First-principles data

[r²SCAN] LaYGa3 (#63): bare conduction-electron plasma energy E_p = 2.63 eV, minimum unscreened plasma energy over polarizations = 1.79 eV, lowest plasmon frequency = 13.23 eV, solar absorptance α_s (opaque) = 50 %, visible transmittance T_vis at a film thickness of 10 nm = 32 %, bandwidth of hyperbolic dispersion = 0.03 eV
[r²SCAN] V11Cr (Cmmm): ⟨q_Bader⟩(V) = 0.06 e, ⟨q_Bader⟩(Cr) = -0.61 e
[linear response in LDA] Rh3Te8 (#148): maximum Stoner factor = 0.33
[r²SCAN] Ca2BiInO6 (#148): u_rms,∥c(O, 298 K) = 0.118 Å, rms displacement of O perpendicular to c at 298 K = 0.093 Å